Computed values

Calculations on Ti6SeO5 (space group P-62m, no. 189) with vdW-DF-cx (remark: doubtful: it includes the strain energy of another functional's geometry) yield an E_mix (ref. TiO and TiSe, both P-6m2) of 235.1 meV/atom.